LaAu2Si2 (I4/mmm, tetragonal) by PBEsol+SOC -> phonon energy below which half of the resistivity at 77 K lies 8.1 meV